Simulation summary

formula; space group; case; theory; remark; result
amorphous Sn65In35 oxide; -; -; r2SCAN; a learned potential made the glass; static k value 15.725
WCr; -; (001) film, about 12 Å thick; LDA; -; DOS near EF (about ±0.2 eV) 1.038 states/eV per atom
LiBa₃OsO₆; R3̄c, no. 167; -; r2SCAN shifted to the HSE06 gap; -; "n(E ⊥ c) at 589 nm 2.17; nc(589 nm) 2.30"
NiIrCuGa; Pmmm; -; r2SCAN; -; density of states at the Fermi energy including spin-orbit interaction 0.68 per eV per atom